crystal, space group, method, result
rhombohedral ScIn3GaN5, R3m, PET-OMAD-S (machine-learned potential), unit-cell volume (hexagonal axes) 432.4 Å³; number of formula units Z 3
orthorhombic ZrPtS4, Imma, rev-vdW-DF2, cell volume 493.3 Å³; number of formula units Z 4
monoclinic Zn2Ge2As3P, C2, DFT-PBEsol, cell volume V 347.8 Å³; number of formula units Z 2
tetragonal YZr2N3, I4/mmm, DFT-r2SCAN, unit cell volume (12 atoms) 153.6 Å³
monoclinic FeBiTe, P21/c, DFT-HSE06, unit cell volume (12 atoms) 255.8 Å³
CdZnGa3As3Se2, Cm, r²SCAN+rVV10, conventional cell volume (Z = 2) 470.6 Å³
orthorhombic NiZrTe2, Cmce, r²SCAN+rVV10, unit cell volume 791.0 Å³; number of atoms in the cell 32
trigonal Pb3Zn3(TeO6)(PO4)2, P321, r²SCANh, unit cell volume (23 atoms) 316.0 Å³